formula  space group  method  result  experiment
tetragonal SrAlAmO₄  I4mm, tetragonal  DFT-r2SCAN  energy above the hull (EAH) 18 meV per atom; cohesive energy per atom 5.95 eV per atom; crystal density 8.16 g/cc  -
LiBiP2Se6  R-3  r2SCAN+rVV10  energy above the hull (EAH) 0.0 meV per atom; cohesive energy per atom 3.20 eV per atom; crystal density 4.93 g/cc; ΔE_f with SOC -0.427 eV per atom  -
tetragonal Sc₂UO₆  P4₂/mnm, tetragonal  DFT-r2SCAN  energy above the hull (EAH) 0.0 meV per atom; cohesive energy per atom 7.02 eV per atom; crystal density 6.08 g/cc; ΔE_f with SOC -3.651 eV per atom  -
rhombohedral K₂Ti(BO₃)₂  R-3m, rhombohedral  DFT-r2SCAN  energy above the hull (EAH) 3 meV per atom; cohesive energy per atom 5.97 eV per atom; crystal density 3.11 g/cc  -
hexagonal PbAs₂O₆  P6₃/mcm, hexagonal  DFT-r2SCAN  energy above the hull (EAH) 0.0 meV per atom; cohesive energy per atom 4.24 eV per atom; crystal density 6.58 g/cc; ΔE_f with SOC -1.351 eV per atom  PbAs2O6 (P-31m): density = 6.42 g/cm³ (288 K, specific gravity 15/15 C, crystalline salt)
monoclinic RbLiTiS₃  C2/c, monoclinic  DFT-r2SCAN  energy above the hull (EAH) 0.0 meV per atom; cohesive energy per atom 4.22 eV per atom; crystal density 2.84 g/cc  -
Tl2GaPaCl8  P2/m  r2SCAN+rVV10  energy above the hull (EAH) 143 meV per atom; cohesive energy per atom 3.66 eV per atom; crystal density 4.10 g/cc; ΔE_f with SOC -1.545 eV per atom  -
monoclinic Bi₃CuS₅  C2/m, monoclinic  DFT-r2SCAN  energy above the hull (EAH) 40 meV per atom; cohesive energy per atom 3.19 eV per atom; crystal density 6.47 g/cc; ΔE_f with SOC -0.258 eV per atom  -
InSnF3  P21/m  r2SCAN+rVV10  energy above the hull (EAH) 106 meV per atom; cohesive energy per atom 3.92 eV per atom; crystal density 5.27 g/cc; ΔE_f with SOC -2.157 eV per atom  -
rhombohedral RbAg₂YCl₆  R3, rhombohedral  r2SCAN+rVV10  energy above the hull (EAH) 51 meV per atom; cohesive energy per atom 3.73 eV per atom; crystal density 3.68 g/cc  -
scheelite ScVO₄  -  DFT-r2SCAN  energy above the hull (EAH) 24 meV per atom; cohesive energy per atom 6.46 eV per atom; crystal density 4.25 g/cc  ScVO4 (I41/amd): density = 3600 kg/m³
wurtzite GaN  P6₃mc, hexagonal  DFT-r2SCAN  energy above the hull (EAH) 0.0 meV per atom; cohesive energy per atom 4.47 eV per atom; crystal density 6.11 g/cc  cohesive energy = 4.48 eV per atom, density = 6.15 g/cm³ (wurtzite, 300 K)
orthorhombic TlZnPuTe₃  Cmcm, orthorhombic  r2SCAN+rVV10  energy above the hull (EAH) 18 meV per atom; cohesive energy per atom 3.40 eV per atom; crystal density 7.66 g/cc; ΔE_f with SOC -0.812 eV per atom  -
triclinic RbTiSeS₂  P-1, triclinic  r2SCAN+rVV10  energy above the hull (EAH) 12 meV per atom; cohesive energy per atom 4.32 eV per atom; crystal density 3.47 g/cc  -
KAgNpS3  Cmcm  DFT-r2SCAN  energy above the hull (EAH) 0.0 meV per atom; cohesive energy per atom 4.28 eV per atom; crystal density 5.28 g/cc; ΔE_f with SOC -1.444 eV per atom  -
orthorhombic CsSrI₃  Cmcm, orthorhombic  r2SCAN+rVV10  energy above the hull (EAH) 0.0 meV per atom; cohesive energy per atom 3.33 eV per atom; crystal density 4.30 g/cc; ΔE_f with SOC -1.893 eV per atom  CsSrI3 (Cmcm): density = 4.25 g/cm³ (single crystal, Eu-doped)
β-Li₂BeSiO₄  -  DFT-r2SCAN  energy above the hull (EAH) 0.0 meV per atom; cohesive energy per atom 5.70 eV per atom; crystal density 2.72 g/cc  density = 2.688 g/cm³ (liberite)
Np2NCl3  C2/m  DFT-r2SCAN  energy above the hull (EAH) 0.0 meV per atom; cohesive energy per atom 5.13 eV per atom; crystal density 6.63 g/cc; ΔE_f with SOC -2.168 eV per atom  -
Cs3(O2)2  Fdd2  r2SCAN+rVV10  energy above the hull (EAH) 2 meV per atom; cohesive energy per atom 3.10 eV per atom; crystal density 4.68 g/cc  -
monoclinic Na₂AgYF₆  P2₁/c, monoclinic  DFT-r2SCAN  energy above the hull (EAH) 87 meV per atom; cohesive energy per atom 4.58 eV per atom; crystal density 3.93 g/cc  -
triclinic CsCoRuF₆  P-1, triclinic  r2SCAN+U  energy above the hull (EAH) 30 meV per atom; crystal density 4.66 g/cc  -
orthorhombic CaLaCuTeSe₂  Cmcm, orthorhombic  r2SCAN+rVV10  energy above the hull (EAH) 93 meV per atom; cohesive energy per atom 4.71 eV per atom; crystal density 5.35 g/cc; ΔE_f with SOC -1.628 eV per atom  -
monoclinic LiSiF₅  C2/c, monoclinic  DFT-r2SCAN  energy above the hull (EAH) 39 meV per atom; cohesive energy per atom 4.86 eV per atom; crystal density 2.47 g/cc  -
Ca2ScAlS5  Cmc21  DFT-r2SCAN  energy above the hull (EAH) 28 meV per atom; cohesive energy per atom 4.99 eV per atom; crystal density 2.73 g/cc  -